Calculated properties

Sc2Pd2HgAu [Amm2] by r²SCAN => formation energy -0.83 eV/atom
Mg2B24C [P-4n2], N on C's site by HSE => donor level (0/+1) above E_v 3.33 eV, donor ionization energy (0/+1) 0.06 eV
MgPbSe2 [P-1], neutral Se vacancy (next to 3 Mg and 3 Pb), 32-atom cell by r²SCAN => calculated maximum gap around the Fermi energy 0.490 eV, calculated highest occupied to lowest unoccupied eigenvalue gap 0.353 eV
O2SmTbTe [I4mm] by r²SCAN (remark: 4f levels left out) => convex hull distance ΔE_hull 2 meV/atom, mass density 7.83 g/cm^3, ΔE_f with SOC -3.241 eV/atom
rhombohedral MgAl2Se4(0001) on a cubic Si(111) substrate by r2SCAN+rVV10 => d_min (film–substrate) 3.61 Å
Cr8Fe3MgO16 [P-4m2] by r2SCAN+U and HSE06 => optical permittivity ε_opt 4.64, lattice contribution to the permittivity ε_latt 8.17, n 2.15, birefringence Δn 0.101, below-gap reflectance 0.134, electronic polarizability volume 38.5 Å³ per formula unit
ClKO3Pu [Cmcm] by r2SCAN+U => calculated band gap 1.67 eV
C9H5N3 [P21/c], V_H, Wyck. 4e, frac. coords [0.16, 0.6, 0.57] by r2SCAN+rVV10 with HSE06 band edges => ZPL of the conduction-band-to-defect transition (initial charge state +1) 1.71 eV, relaxation energy for electron capture in charge state +1 0.25 eV, average phonon energy for electron capture in charge state +1 139 meV, classical ΔE_b for nonradiative electron capture at charge +1 2.15 eV, photoluminescence peak energy for radiative recombination of a conduction-band electron with the defect in charge state +1 1.46 eV, emission FWHM at 300 K for electron capture in charge state +1 0.44 eV
β-N4Si3 [P63/m], P_Si–H_i by HSE => binding energy E_b for (P_Si–H_i)^{+2} formed from P_Si^{+1} + H_i^{+1} (energy released on pairing) -0.63 eV, binding energy E_b for (P_Si–H_i)^{0} formed from P_Si^{+1} + H_i^{-1} (energy released on pairing) 1.43 eV, binding energy E_b for (P_Si–H_i)^{-2} formed from P_Si^{-1} + H_i^{-1} (energy released on pairing) 0.83 eV
Br7InNa2Pb2 [Imm2] by r2SCAN+rVV10 => number of electrons in occupied 4p states per Br atom 5.5, barycentre of the filled part of the Br 4p band referenced to the valence band edge E_v -2.19 eV
CClSb [I4mm] by rVV10 => minimum optical phonon frequency ω_min at the Γ point (imaginary modes negative) 58.68 cm⁻¹
LaFeSiN [P4/nmm] by r²SCAN => partial DOS of La 5d states at E_F per eV and La atom 0.28, partial DOS of La 4f states at E_F per eV and La atom 0.052, partial DOS of Fe 3d states at E_F per eV and Fe atom 0.39, partial DOS of Si 3p states at E_F per eV and Si atom 0.19, partial DOS of N 2p states at E_F per eV and N atom 0.066